Computed values

Compound & Space group & Method & Result \\
\hline
NbTaO$_{5}$ & Cm & r²SCAN & unit cell volume 195.1 Å³; number of atoms in the cell 14 \\
Sn$_{3}$Pt$_{4}$PdBa$_{2}$ & P-4m2 & r²SCAN & unit cell volume (10 atoms) 235.0 Å³ \\
SrCsICl$_{2}$ & P4mm & PET-OMat-S+D3(BJ) (machine-learned potential) & unit cell volume 209.8 Å³; number of formula units Z 1 \\
FeK$_{3}$Cl$_{5}$ & C2/c & r²SCAN+U+rVV10 & unit cell volume (Z = 4) 906.8 Å³; volume per atom 25.19 Å³ \\
VNb$_{2}$Ti & F-43m & SevenNet-0 (machine-learned potential) & unit cell volume 268.7 Å³; number of formula units Z 4 \\
SnLaLiP$_{2}$ & Pmmm & PET-OMAD-S (machine-learned potential) & unit cell volume (5 atoms) 102.6 Å³ \\
Ta5Pd & P-1 & HSE & unit cell volume 105.0 Å³; number of formula units Z 1; volume per atom 17.51 Å³ \\
Ga$_{2}$InBN$_{4}$ & P3m1 & GFN1-xTB (tight binding) & unit cell volume (8 atoms) 95.96 Å³ \\
In$_{4}$GeAs$_{2}$Te & I-42m & r²SCAN+rVV10 & unit cell volume 481.0 Å³; number of formula units Z 2 \\
ZnF2 & Fm-3m & r²SCAN+U & unit cell volume 124.0 Å³; number of formula units Z 4 \\
CuBa$_{2}$S$_{3}$ & Pnma & r²SCAN & unit cell volume (24 atoms) 629.8 Å³ \\
CaY2Ag2S5 & Cm & GGA-PBEsol & unit cell volume (20 atoms) 439.6 Å³; volume per atom 21.98 Å³ \\